crystalline Au3Ta on amorphous HfO2 with 7 O/nm² between them was studied in r2SCAN with HSE06 band edges (remark: a learned potential made the glass; doubtful), where its Schottky barrier Φ<sub>p</sub> equals 2.491 eV.
crystalline Hf3Ta on amorphous ZrO2 with 4.5 O/nm² between them was studied in r2SCAN with HSE06 band edges (remark: a learned potential made the glass; doubtful), where its Schottky barrier Φ<sub>p</sub> equals 4.345 eV.
NbSb on amorphous SiO2 was studied in r2SCAN with HSE06 band edges (remark: a learned potential made the glass; doubtful), where its Schottky barrier Φ<sub>p</sub> equals 4.80 eV.
a PbSb gate on a-SiO<sub>2</sub> was studied in r2SCAN with HSE06 band edges (remark: a learned potential made the glass; doubtful), where its Schottky barrier Φ<sub>p</sub> equals 5.199 eV.
largely disordered Ni3Sr on amorphous Al2O3 with 2 O/nm² between them was studied in r2SCAN with HSE06 band edges (remark: a learned potential made the glass; doubtful), where its Schottky barrier Φ<sub>p</sub> equals 4.827 eV.
a W<sub>3</sub>V gate on a-Al<sub>2</sub>O<sub>3</sub> was studied in r2SCAN with HSE06 band edges (remark: a learned potential made the glass; doubtful), where its Schottky barrier Φ<sub>p</sub> equals 4.55 eV.
a crystalline HfVN<sub>2</sub> gate on a-ZrO<sub>2</sub> was studied in r2SCAN with HSE06 band edges (remark: a learned potential made the glass; doubtful), where its Schottky barrier Φ<sub>p</sub> equals 4.353 eV.
Within r2SCAN with HSE06 band edges, a Lu<sub>3</sub>Ga gate on a-Al<sub>2</sub>O<sub>3</sub> (remark: a learned potential made the glass; doubtful) is found to have a Schottky barrier Φ<sub>p</sub> of 4.955 eV.